We ran rVV10 on Pd3TeSe5 (R3) and found that its cell volume (hexagonal axes) is 591.0 Å³, its number of atoms in the cell is 27 and its volume per atom is 21.89 Å³.

We ran vdW-DF on 4H-SiC (P6_3mc) and found that its unit-cell volume (8 atoms) is 86.47 Å³.

When Na2TaNbO6 (R3) is calculated with PBEsol, the unit cell volume (hexagonal axes) is 356.5 Å³ and the number of formula units Z is 3.

When Co2RhSe4 (Imma) is calculated with r2SCAN+rVV10, the unit cell volume (Z = 4) is 516.9 Å³.

We ran PET-MAD-S 1.6 (machine-learned potential) on Ga3AlPBi3 (Cm) and found that its unit cell volume is 462.3 Å³ and its number of formula units Z is 2.

When Cs2GeF2BrCl3 (Fmm2) is calculated with PET-MAD-S 1.6 (machine-learned potential), the unit cell volume is 1053 Å³ and the number of atoms in the cell is 36.

When Ge2N2O (Cmc2_1) is calculated with SevenNet-0 (machine-learned potential), the conventional cell volume (Z = 4) is 286.0 Å³ and the volume per atom is 14.30 Å³.

When LuTaSe4 (P2/c) is calculated with PBEsol, the unit-cell volume is 283.0 Å³ and the number of formula units Z is 2.

We ran r2SCAN+U on Rb2NiFeO4 (C2) and found that its volume of the conventional unit cell (32 atoms) is 528.3 Å³.

We ran r2SCAN+rVV10 on Sn3IrBO3 (R3) and found that its unit-cell volume (hexagonal axes, 24 atoms) is 401.5 Å³ and its volume per atom is 16.73 Å³.

We ran r2SCAN on Ru2RhNi (P2/m) and found that its cell volume V is 51.75 Å³, its number of atoms in the cell is 4 and its volume per atom is 12.94 Å³.

We ran r2SCAN on YF3 (P6_3/mmc) and found that its unit cell volume (8 atoms) is 92.32 Å³ and its volume per atom is 11.54 Å³.

When Tm3Mn3Ga2Si (P-62m) is calculated with r2SCAN, the unit cell volume is 172.5 Å³ and the number of formula units Z is 1.

We ran r2SCAN on L10 CuPd and found that its unit-cell volume is 26.57 Å³ and its number of formula units Z is 1.

We ran r2SCAN on NaLiPbGeBr6 (R3) and found that its unit cell volume (hexagonal axes) is 937.4 Å³ and its number of atoms in the cell is 30.

We ran LDA on CsHS (P21/m) and found that its volume of the unit cell is 162.6 Å³ and its number of atoms in the cell is 6.